## C$_6$H$_8$FNS$_2$ (P4$_1$)
r²SCAN+D3(BJ)-ATM results
remark: doubtful
harmonic average of the effective mass of holes over crystal directions: 4.070 m0

## CaO$_4$Br$_2$ (Ccce)
r²SCAN+D3(BJ) results
harmonic average of the effective mass of holes over crystal directions: 2.848 m0

## BeNa2SiSe4 (I-4)
LDA results
harmonic average of the effective mass of holes over crystal directions: 0.459 m0

## barium scandium copper selenide BaScCuSe$_3$ (Cmcm), ε_[100] = -1.5%, uniaxial
PBEsol results
harmonic average of the effective mass of holes over crystal directions: 0.374 m0
energy relative to the unstrained structure: 1.641 meV/atom
longitudinal stress in uniaxial tension (+) or compression (−): -1.474 GPa

## lithium copper chloride Li$_4$CuCl$_5$ (R3m)
r2SCAN results
harmonic average of the effective mass of holes over crystal directions: 1.730 m0

## cubic calcium metagermanate perovskite
HSE06 results
harmonic average of the effective mass of holes over crystal directions: 0.913 m0

## CsRbNa2S2 (P4mm)
PBEsol results
harmonic average of the effective mass of holes over crystal directions: 1.240 m0
shear modulus (VRH average): 11.74 GPa
isotropic Young's modulus in the Voigt–Reuss–Hill (VRH) scheme: 30.20 GPa
C11: 43.66 GPa
C12: 8.23 GPa

## CF$_2$OS (P2$_1$/c)
vdW-DF2 results
remark: doubtful
harmonic average of the effective mass of holes over crystal directions: 3.182 m0

## ordered MgTiIrIn$_{0.5}$Al$_{0.5}$ (P$\bar{4}$m2), biaxially strained by +0.5% in the (001) plane
LAK results
harmonic average of the effective mass of holes over crystal directions: 0.653 m0
median optical transition energy E$_{med}$: 2.846 eV

## C$_{26}$H$_{10}$F$_4$S$_4$ (P2$_1$/c), at p = 1.5 GPa
rVV10 results
remark: doubtful: the k-points may have missed a band edge, or a crossing of bands
harmonic average of the effective mass of holes over crystal directions: 4.076 m0

## TiSiO4 (I41/a), +1.5% uniaxial strain along [110]
revTPSS results
remark: doubtful
harmonic average of the effective mass of holes over crystal directions: 1.417 m0

## CsKZn2SbP (C2/m)
r2SCAN results
harmonic average of the effective mass of holes over crystal directions: 0.156 m0
excess enthalpy over a mechanical mixture of P$\bar{3}$m1 CsKZn$_2$Sb$_2$ and P$\bar{3}$m1 CsKZn$_2$P$_2$: 21.64 meV/atom

## lanthanum platinum oxide La$_4$PtO$_8$ (Cmmm), keeping the La$_4$NiO$_8$ lattice
r2SCAN results
harmonic average of the effective mass of holes over crystal directions: 4.716 m0

## Ba2IrH5 (I4mm)
LDA results
remark: doubtful
harmonic average of the effective mass of holes over crystal directions: 1.555 m0

## indium iron fluoride InFeF$_6$ (P$\bar{1}$)
r²SCAN+rVV10 results
remark: doubtful
harmonic average of the effective mass of holes over crystal directions: 2.366 m0

## ordered Hf$_{0.25}$Ti$_{0.75}$O$_2$ (Cm), biaxially strained by -1% in the (001) plane
r2SCAN results
harmonic average of the effective mass of holes over crystal directions: 2.790 m0
energy relative to the unstrained structure: 2.338 meV/atom
mean biaxial stress (tension positive): -2.881 GPa

## beryllium cadmium mercury telluride BeCdHg$_2$Te$_4$ (I$\bar{4}$)
r2SCAN results
harmonic average of the effective mass of holes over crystal directions: 0.161 m0
Γ-point frequency of the computational cell's topmost phonon branch: 411.9 cm⁻¹
excess enthalpy over a mechanical mixture of I$\bar{4}$2m BeCd$_3$Te$_4$ and I$\bar{4}$2m BeHg$_3$Te$_4$: 1.087 meV/atom

## copper mercury gallium sulfide CuHg$_2$GaS$_4$ (I$\bar{4}$)
MVS results
harmonic average of the effective mass of holes over crystal directions: 0.378 m0

## LuSc2AlO6 (R3)
WC results
harmonic average of the effective mass of holes over crystal directions: 1.955 m0

## cesium silver chloride Cs$_2$AgCl (P4/mmm)
PBEsol results
harmonic average of the effective mass of holes over crystal directions: 0.305 m0
shear modulus (VRH average): 8.83 GPa
isotropic Young's modulus in the Voigt–Reuss–Hill (VRH) scheme: 21.87 GPa
C11: 24.06 GPa
C12: 7.90 GPa

## ordered Hg$_{0.5}$Zn$_{0.5}$Se (Pmn2$_1$)
HSE06 results
remark: doubtful
harmonic average of the effective mass of holes over crystal directions: 0.206 m0

## wurtzite-stannite MgCu$_2$SiS$_4$, (001) in-plane biaxial strain of +1%, no out-of-plane cell relaxation
PBEsol results
harmonic average of the effective mass of holes over crystal directions: 0.746 m0
energy relative to the unstrained structure: 1.911 meV/atom
mean biaxial stress (tension positive): 1.799 GPa

## scandium indium nitride ScIn$_2$N$_3$ (P$\bar{3}$m1)
r2SCAN results
harmonic average of the effective mass of holes over crystal directions: 0.429 m0

## wurtzite zinc telluride, biaxially strained by -1.5% in the (11$\bar{2}$0) plane
TASK results
harmonic average of the effective mass of holes over crystal directions: 0.365 m0
experiment: unstrained ZnTe (zincblende, F-43m): hole mass 0.6 m_e

## scandium silver zirconium sulfide ScAgZrS$_4$ (Imma)
LDA results
harmonic average of the effective mass of holes over crystal directions: 0.321 m0

## C$_{12}$H$_6$N$_2$O$_2$S$_2$ (P2$_1$/c), at p = 4 GPa
TASK results
remark: doubtful
harmonic average of the effective mass of holes over crystal directions: 3.000 m0

## Rb2LaYTe4 (P2/m)
PBEsol results
harmonic average of the effective mass of holes over crystal directions: 0.398 m0
shear modulus (VRH average): 16.18 GPa
isotropic Young's modulus in the Voigt–Reuss–Hill (VRH) scheme: 40.76 GPa
Voigt-Reuss-Hill Poisson ratio ν$_{VRH}$: 0.260
isotropic aggregate V$_P$: 3.161 km s⁻¹

## C$_4$H$_2$N$_{10}$O$_7$ (Pc)
LDA results
harmonic average of the effective mass of holes over crystal directions: 3.030 m0

## sodium calcium bismuth oxide NaCa$_2$BiO$_5$ (Immm)
LDA results
remark: doubtful
harmonic average of the effective mass of holes over crystal directions: 1.949 m0

## lithium tantalum oxide LiTaO$_2$ (P6$_3$/mmc)
r2SCAN results
harmonic average of the effective mass of holes over crystal directions: 0.666 m0

## magnesium beryllium zinc selenide Mg$_2$BeZnSe$_4$ (I$\bar{4}$2m)
GLLB-SC results
harmonic average of the effective mass of holes over crystal directions: 0.499 m0

## In$_2$SSe$_2$ (Imm2)
r²SCAN+D4 results
remark: doubtful
harmonic average of the effective mass of holes over crystal directions: 1.243 m0